First-principles data

Mo3GaB3 (space group Cmcm), neutral Ga vacancy, Ga-rich by r2SCAN => formation energy 0.2 eV
As₇In₈P (space group F4̄3m, No. 216), Va_P×, P-rich by r2SCAN+rVV10 => formation energy 2.8 eV